Simulation summary

Ti2GeSi3 [Pmmn], (100) surface, ending in Ti2GeSi3 over Ti2GeSi3 by r²SCAN => E_vac − E_F 4.44 eV
SrRhPdBi₂ (001) [P2₁/m, monoclinic], Pd-terminated, with 2 Bi beneath by r2SCAN+rVV10 => E_vac − E_F 4.31 eV
WSO₆, free-standing 2D crystal by LDA+U (remark: doubtful) => E_vac − E_F 9.41 eV
Ti₅ZnSb₂ (100) [I4/mcm, tetragonal], d_slab = 10.4 Å by GGA-PBEsol => E_vac − E_F 4.24 eV
Ti2PtNi2, (100) film, about 10 Å thick (on the ordered crystal's own axes), with Co for the outermost Ni by r²SCAN => E_vac − E_F 4.00 eV
Ti₃Ni₄P₄ (100) [Pm, monoclinic], terminated by a half-occupied layer of Ti, with Ni beneath by r²SCAN => E_vac − E_F 3.15 eV
ScPd₅S (100) [P4/mmm, tetragonal], ScPd₂-terminated, with Pd₃S beneath by r²SCAN => E_vac − E_F 4.11 eV
ZrIr (101) [Cmcm, orthorhombic] by r²SCAN => E_vac − E_F 3.89 eV
Ti3AlC [Pm-3m], (100) surface, ending in TiAl over Ti2C by r²SCAN => E_vac − E_F 3.71 eV
Zr2WVC4 [R3m], (11-20) surface, 7.9 Å film by r²SCAN => E_vac − E_F 3.49 eV
DyCo₂Ge₂ (103) [I4/mmm, tetragonal] by r²SCAN => E_vac − E_F 4.37 eV
YMgTl [P-62m], (11-21) surface, ending in half a plane of MgTl over Y by r²SCAN => E_vac − E_F 3.66 eV
Au₂Ag₆Sb (010) [Immm, orthorhombic], d_slab = 8.7 Å by WC => E_vac − E_F 4.07 eV
YScGa, (100) film, about 8 Å thick (on the ordered crystal's own axes), with In for the outermost Ga by HSEsol => E_vac − E_F 4.21 eV
Sc₄FeGa, (010)-oriented film, approximately 12 Å thick, indexed in the ordered unit cell, with Ti on the outermost Sc sites by GGA-PBEsol => E_vac − E_F 3.73 eV
MgLa₂Y (100) [I4̄m2, tetragonal], d_slab = 9.9 Å by HISS => E_vac − E_F 2.87 eV
NdCuSi (101̄2) [P6₃/mmc, hexagonal], CuSi-terminated, with 2 Nd beneath by r²SCAN => E_vac − E_F 3.55 eV
Li₃PdCu₃ (112̄0) [P6₃/m, hexagonal] by r²SCAN => E_vac − E_F 3.18 eV
SrZn, (001)-oriented film, thickness ~12 Å, Hg replacing the outermost Zn atoms by optB88-vdW => E_vac − E_F 1.51 eV
MnAl₁₀ (110) [Fd3̄m, cubic], terminated by 2 Al, with 2 Al (out of 5 Al) and MnAl₅ beneath by r²SCAN => E_vac − E_F 4.34 eV
Ti₂WCo₉ (0001) [P3̄m1, trigonal] by r²SCAN => E_vac − E_F 4.85 eV
HfSiTe [P4/nmm], (001) surface, ending in Te over Hf by r2SCAN+rVV10 => E_vac − E_F 4.81 eV
SnZnSSe, Br substituting for Se in a sheet, 11.1% Br by DFT-LDA (remark: doubtful) => E_vac − E_F 4.44 eV
Hf2O, (001) film, about 8 Å thick, with Zr for the outermost Hf by HSEsol => E_vac − E_F 3.20 eV
Ti₃N (202̄1) [P6₃22, hexagonal] by r²SCAN => E_vac − E_F 3.13 eV
ZrNi₄Sn (111) [F4̄3m, cubic], Sn-terminated, with Ni beneath by r²SCAN => E_vac − E_F 4.64 eV
Pd₅Se₄ (102̄) [P2₁/c, monoclinic] by RPBE => E_vac − E_F 5.13 eV
La₂C₂Cl (100) [C2/c, monoclinic], La-terminated, with C beneath by r²SCAN => E_vac − E_F 3.01 eV
B2 CoBe (110) by r²SCAN => E_vac − E_F 4.91 eV
Mg4CuGa [C2/c], (001) surface, 7.2 Å film by DFT-LDA => E_vac − E_F 3.43 eV
TiPtGa [P63/mmc], (10-12) surface, ending in PtGa over 2 Ti by r²SCAN => E_vac − E_F 4.38 eV
BaSrNi₄Ge₂ (0001) [P6̄m2, hexagonal], terminated by a half-occupied layer of Ba, with Ni beneath by r²SCAN => E_vac − E_F 1.96 eV